Computed values

compound & symmetry & system & method & result & experiment \\
\hline
FeB-type MnB & Pnma & double counting: fixed, kelvin: 600 & PBEsol+DMFT at 600 K with a fixed double counting, paramagnetic & PM-state E_gap (DMFT) 0.0 eV; mass renormalisation factor within DMFT 3.2; coefficient of the T-linear electronic heat capacity per formula unit in DMFT 21.6 mJ/(mol K²); maximum single-axis long-lived local moment of the paramagnetic phase from DMFT 1.3 μ_B; largest DMFT instantaneous on-site magnetic moment (z component) 2.28 μ_B & MnB (Pnma): band gap = 0 eV (a metal, no gap), Sommerfeld coefficient = 5.48 mJ/(mol K²) \\
InAlP2 & P-4m2, No. 115 & - & PBEsol & isotropically averaged linear thermal expansion coefficient (TEC) at 300 K 3.658 10⁻⁶/K; thermodynamic Grüneisen parameter γth at 300 K 0.531; Cp at 300 K 86.84 J/(mol K); entropy (298.15 K) 106.76 J/(mol K) & - \\
rock-salt RbBr & Fm-3m & - & PET-OMAD-S (machine-learned potential) & isotropically averaged linear thermal expansion coefficient (TEC) at 300 K 43.31 10⁻⁶/K; thermodynamic Grüneisen parameter γth at 300 K 1.663; Cp at 300 K 52.62 J/(mol K); entropy (298.15 K) 108.78 J/(mol K) & linear thermal expansion coefficient = 38.3 10⁻⁶/K (298 K), Grüneisen parameter = 1.43 (NaCl structure, 298 K, thermal expansion data), heat capacity = 51.5 J/(mol K) (298 K), standard entropy = 108.3 J/(mol K) (298.2 K, heat capacity integration) \\
HgBa & R-3m, No. 166 & - & PBEsol & isotropically averaged linear thermal expansion coefficient (TEC) at 300 K 21.54 10⁻⁶/K; thermodynamic Grüneisen parameter γth at 300 K 1.527; Cp at 300 K 52.06 J/(mol K); entropy (298.15 K) 119.68 J/(mol K) & - \\